Simulation summary

Q: What does linear response in LDA give for GeTi$_3$ in I$\bar{4}$?
A: The largest Stoner factor is 0.69.